Simulation summary

[r2SCAN] In9Ni2K (space group P6/mmm): modulus of rigidity (G) = 24.7 GPa, modulus of elasticity = 63.9 GPa, Poisson ratio = 0.29, calculated density = 6.88 g/cm³, inverse volume compressibility = 50.8 GPa, universal anisotropy index A^U = 0.15
[r2SCAN] CaZnO2 (space group P3121): energy above the convex hull = 92 meV/atom, crystal binding energy relative to isolated atoms = 4.64 eV per atom, calculated density = 4.15 g/cm³
[r2SCAN] Co16Sc6Si7 (space group Fm-3m): single-axis rms displacement u_rms (Sc, 0 K) = 0.044 Å, single-axis rms displacement u_rms (Co, 0 K) = 0.038 Å, single-axis rms displacement u_rms (Si, 0 K) = 0.046 Å
[r²SCAN+rVV10] In3SrCs3I8 (space group R-3m): energy above the convex hull = 70 meV/atom, crystal binding energy relative to isolated atoms = 2.85 eV per atom, calculated density = 4.03 g/cm³, DFT+SOC formation energy = -1.240 eV per atom
[r2SCAN] La3SiO2N3 (space group Fmm2): wavenumber ν̃ of the most intense IR line = 829 cm-1, highest infrared intensity among the vibrational modes = 1685 km/mol, total IR intensity = 12320 km/mol, highest longitudinal-optic (LO) polar mode frequency = 912 cm-1
[r2SCAN] Ga5Ni3Ca2 (space group Ibam): electric field gradient Vzz at Ca = 1.33 ×10²¹ V/m², EFG asymmetry parameter η at the Ca site = 0.33, magnitude of CQ(Ca) = 1.31 MHz, highest NQR transition frequency for Ca = 0.278 MHz
[r2SCAN] Nb2Sr (space group Fd-3m): maximum local moment m_max = 0.77 μB, volume magnetization μ0M = 0.00 T, absolute spin polarisation at the Fermi level = 0.00 %, energy advantage of parallel spin alignment over the best alternative arrangement = -9 meV per magnetic atom
[r²SCAN + SOC] RbVO8P2 (space group P2_1/c): VB spin splitting = 0.00 meV, coefficient α of the SOC-induced valence-band spin splitting = 0.00 eV Å, conduction band spin-splitting energy = 0.00 meV, linear spin-splitting coefficient of the conduction band = 0.00 eV Å
[r2SCAN] Ta2AcCsO7 (space group P4/mmm): 5d-projected electron count per Ta site in the occupied bands = 2.4, normalized first moment of the occupied Ta 5d projected density of states about the VBM = -3.53 eV, 2p-projected electron count per O site in the occupied bands = 4.9, normalized first moment of the occupied O 2p projected density of states about the VBM = -2.18 eV
[HSE06] silver aluminum sulfide (AgAlS2) (space group P3m1), Te dopant on a S site (4-fold site), 2.78% Te-doped: a-axis length = 3.536 Å, unit-cell edge length c = 6.880 Å, mean dopant–neighbour distance over the 4 closest atoms = 2.616 Å, relative change in volume per atom = 1.301 %
[r2SCAN] RuBaO4 (space group P2_1/c): calculated density = 4.85 g/cm³, E_hull (compound itself excluded from the hull) = 2 meV/atom, crystal binding energy relative to isolated atoms = 5.09 eV per atom
[r2SCAN] Sn3Mg4Sr2Ge (space group P-4m2): magnitude of CQ(Ge) = 70.5 MHz, highest NQR transition frequency for Ge = 11.7 MHz
[r2SCAN] Rh2CaGe (space group P6_3/mmc): electric field gradient Vzz at Rh = -7.19 ×10²¹ V/m², EFG asymmetry parameter η at the Rh site = 0.93
[r2SCAN] VBaO3 (space group P6_3/mmc): magnetic moment per atom = 0.20 μ_B/atom
[r²SCAN + SOC] AgAlTe2 (space group I-42d): relaxation-time-normalized electrical conductivity of the undoped crystal parallel to the a axis at 900 K = 0.00019 ×10¹⁸ per Ω m s, undoped conductivity σ along lattice vector c divided by scattering time τ at 900 K = 0.00020 ×10¹⁸ per Ω m s
[r2SCAN] Mg4SnSi (space group R-3m), at 600 K: single-grain lattice thermal conductivity κl (a axis, 100 nm grain) = 2.2 W m⁻¹ K⁻¹, grain-interior phonon thermal conductivity parallel to b at 100 nm grain size = 2.2 W m⁻¹ K⁻¹, c-axis κph within one 100 nm crystallite = 1.6 W m⁻¹ K⁻¹
[r2SCAN] Mg2ScO5B(111) surface (space group Pbam) (remark: about 0.4 eV less on a face of like energy): surface electron affinity at the semilocal level = 1.86 eV, surface ionisation energy I at the semilocal level = 6.06 eV
[r²SCAN+rVV10 shifted to the HSE06 gap] KLiCdS2 (space group C2/m): n∞ = 2.02, electronic part of the relative permittivity (εel) = 4.07, refractive index at 589 nm = 2.11, long-wavelength birefringence = 0.082, birefringence at a wavelength of 589 nm = 0.107, reciprocal dispersive power = 14
[r²SCAN+U] NpNiBaO6 (space group C2) (remark: without LO-TO splitting): highest Γ-point phonon frequency = 701 cm-1
[r²SCAN+rVV10] AgNbO7Se2 (space group Cmcm), neutral Ag vacancy, silver chemical potential at its upper limit: unrelaxed formation energy E_f = 1.37 eV, change in total magnetic moment = 0.9 μB
[r2SCAN] Mo2Y5LaO12 (space group P1): magnetic moment per atom = 0.30 μ_B/atom
[r²SCAN + SOC] zinc azide (Zn(N3)2) (space group C2), holes: Seebeck coefficient (1e+18 cm⁻³ doping, 300 K) = 595 uV/K, Seebeck coefficient (1e+19 cm⁻³ doping, 300 K) = 398 uV/K, Seebeck coefficient (1e+20 cm⁻³ doping, 300 K) = 211 uV/K, Seebeck coefficient (1e+21 cm⁻³ doping, 300 K) = 90 uV/K
[r2SCAN] NiY4Ge8 (space group Pmm2): cell volume per atom = 20.2 Å^3/atom
[r2SCAN] Pt4NiLa2As3 (space group P-4m2): cell volume per atom = 19.1 Å^3/atom